compound & symmetry & method & unit cell volume (18 atoms) [Å³] & volume per atom [Å³] \\
\hline
Ce2Hf4W9Re3 & P-3m1 & PBE & 338.0 & 18.78 \\